Computed values

* (100) BaMgAuGa₂ surface [Imm2], 4.5 Å thick layer: DFT-PBEsol computed band gap 0.00 eV
* Sr₂CaSiO [P4/mmm]: DFT-HSE06 computed band gap 0.00 eV
* SrPuCl6 [R-3]: DFT-HSE06 computed band gap 2.77 eV
* calcite-type magnesium carbonate: DFT-PBE computed band gap 5.02 eV